According to r2SCAN+rVV10 shifted to the HSE06 gap, Cu2CdSnTe3S in Cm has a calculated absorption onset relative to the band gap of 0.07 eV, an energy at which direct absorption first reaches 10 per micrometre of 1.58 eV, an α_dir(589 nm) of 29 per μm and a theoretical maximum power conversion efficiency of a 0.5 μm thick solar cell from direct absorption of 22.9 %. According to PET-OMat-S+D3(BJ) (machine-learned potential), In5P2Sb3 in I-4m2, tetragonal has a VRH shear modulus G of 22.92 GPa, a Young's modulus (Voigt–Reuss–Hill average) of 59.48 GPa, an elastic modulus C11 of 87.47 GPa, an elastic modulus C12 of 22.13 GPa, an elastic modulus C13 of 38.29 GPa and an elastic modulus C33 of 67.87 GPa. According to r2SCAN, LaRhZn3 in P21/m, monoclinic has a volume-normalized absorption cross section of a small nanosphere in water (400–700 nm) of 15 μm²/μm³ and a volume-normalized absorption cross section of a small nanosphere in water (700–1350 nm) of 5.1 μm²/μm³. According to r2SCAN, IrPdZn4 in C2/m, monoclinic has an electronic density of states at the Fermi level N(E_F) of 0.30 per eV per atom.